[r²SCAN] La2CuRhO6 in P21/m: minimum copper–oxygen bond distance d_min = 1.97 Å, minimum rhodium–oxygen bond distance d_min = 2.01 Å, minimum lanthanum–oxygen bond distance d_min = 2.38 Å